Computed values

formula; symmetry; system; functional; result
CuCdF4; I4/mcm; (100) surface, ending in 2 F over CuCd, from the bulk band edges; HSE06; surface ionisation energy 10.1 eV
HgP2; Pna21; (110) surface, ending in Hg over HgP2, from the bulk band edges; r2SCAN; surface ionisation energy 5.0 eV
Ca₂O₉V₂; C2/c; (001) surface plane, O termination above O, from the bulk band edges; r2SCAN; surface ionisation energy 7.7 eV
CsMgBr3; P63/mmc; (10-10) surface, 13.1 Å film; PBEsol+D3(BJ); surface ionisation energy 5.6 eV
Cs₃NaPt₂(CN)₈·3H₂O; C2/c; (111̄) surface plane, H termination above N₂H, from the bulk band edges; HSE06; surface ionisation energy 6.8 eV
Ca4GeS5; -; (100) film, about 9 Å thick (on the ordered crystal's own axes), with Zn for the outermost Ca; AM05; ionisation energy 5.1 eV
Sc3GaO6; R-3; (21-34) surface; r2SCAN; surface ionisation energy 5.7 eV
CuZn26O27; I4/mmm; (110) surface; r2SCAN; surface ionisation energy 5.0 eV
LaCuO3; P21/c; (001) surface, 12.5 Å film; r²SCAN+D4; surface ionisation energy 4.9 eV
AgBiSF2; Cmcm; (100) surface, 7.6 Å film; HSE06; surface ionisation energy 6.9 eV
Zn3InGaO6; R3m; (11-20) surface, ending in Zn3InGaO6 over Zn3InGaO6, from the bulk band edges; HSE06; surface ionisation energy 6.8 eV
C₅H₅CoN₅O₃; P1̄; (100) surface plane, half a layer of H termination above half a layer of N, C, H, C, half a layer of C, H, C, N, O, C, half a layer of N, half a layer of H and N, from the bulk band edges; HSE06; surface ionisation energy 6.2 eV